First-principles data

Compound; Space group; Theory; Remark; Result
Sr2Sb2O7; Imma; r²SCAN+rVV10; -; "unit cell volume 595.1 Å³; number of atoms in the cell 44"
intermetallic HfCr2; No. 227; HISS; -; "unit cell volume 343.7 Å³; number of formula units Z 8"
intermetallic WMoRhAl9; No. 149; GGA-PBEsol; -; unit cell volume (Z = 1) 178.6 Å³
beta-molybdenum digermanide; -; r²SCAN; -; "unit cell volume 90.24 Å³; number of formula units Z 2; volume per atom 15.04 Å³"
Mg2LaInSi; I4mm; PET-OMat-S (machine-learned potential); -; "unit cell volume (Z = 2) 241.4 Å³; volume per atom 24.14 Å³"
Sr2CuAgAl4Si2; No. 5; r²SCAN; -; "unit cell volume 401.4 Å³; number of atoms in the cell 20"
Sc4CO3; No. 221; r²SCAN; -; "unit cell volume 91.04 Å³; number of atoms in the cell 8"
ZnPbHg6Se8; Pm; PET-OMAD-S (machine-learned potential); -; "unit cell volume (16 atoms) 462.7 Å³; volume per atom 28.92 Å³"
tantalum vanadium nitride Ta3V2N5; No. 38; LDA; -; unit cell volume (20 atoms) 191.9 Å³
scandium zirconium copper telluride Sc3Zr3CuTe2; No. 189; r²SCAN; -; unit cell volume (Z = 1) 198.0 Å³
calcium titanium tin oxide Ca2TiSn2O8; No. 12; r²SCAN; -; unit cell volume (Z = 2) 345.5 Å³
intermetallic LaPd2Al2; No. 129; r²SCAN; -; "unit cell volume 197.3 Å³; number of formula units Z 2"
strontium plumbate; No. 148; r²SCAN+rVV10; -; "unit cell volume (hexagonal axes) 472.3 Å³; number of formula units Z 6"
CuAgGeS2Te; No. 8; PET-MAD-S 1.6 (machine-learned potential); -; "unit cell volume (12 atoms) 275.9 Å³; volume per atom 22.99 Å³"
CaAl2Se2S2; Cccm; r²SCAN; -; unit cell volume (Z = 4) 664.7 Å³
beryllium aluminate; No. 227; r²SCAN; -; unit cell volume (56 atoms) 455.3 Å³
BaY2PtO5; P4/mbm; r²SCAN; -; unit cell volume (18 atoms) 252.0 Å³
Li2PtSb; F-43m; r²SCAN; -; "unit cell volume 252.8 Å³; number of atoms in the cell 16"
Ga3In4As4Sb3; No. 160; MACE-MPA-0 (machine-learned potential); -; unit cell volume (hexagonal axes, Z = 3) 1249 Å³
Pd3Pt2; I4/mmm; GGA-PBEsol; -; unit cell volume (10 atoms) 147.0 Å³
VRu2Si; Fm-3m; LAK; not the ground state; unit cell volume (16 atoms) 212.0 Å³
intermetallic MoRuRhPt; No. 47; r²SCAN; -; "unit cell volume 57.44 Å³; number of formula units Z 1"
AuAgCuIn3; C2/m; GGA-PBEsol; -; "unit cell volume (Z = 4) 465.0 Å³; volume per atom 19.38 Å³"
yttrium niobate; No. 115; GGA-PBEsol; -; "unit cell volume (Z = 1) 67.64 Å³; volume per atom 11.27 Å³"
Nb6AsPS12; No. 6; GGA-PBEsol; -; "unit cell volume 351.0 Å³; number of atoms in the cell 20"
Sr3Sc2Au2O5Se2; No. 139; r²SCAN; -; unit cell volume (Z = 2) 476.9 Å³
C4H6N4O3Se2; No. 2; HSE06+D3; -; unit cell volume (Z = 2) 435.0 Å³
magnesium gallium selenide Mg2Ga2Se5; No. 164; r²SCAN+rVV10; -; "unit cell volume 208.7 Å³; number of atoms in the cell 9"
zinc niobium sulfide ZnNb2S4; No. 216; r²SCAN; -; unit cell volume (Z = 8) 1069 Å³
ZrCl4; P2/c; LDA; -; unit cell volume (Z = 2) 248.0 Å³
Cu2CdGeS2Te2; No. 5; PET-OMat-S (machine-learned potential); -; unit cell volume (Z = 2) 395.9 Å³
LaPd2B2C; No. 139; GGA-PBE; -; unit cell volume (Z = 2) 162.8 Å³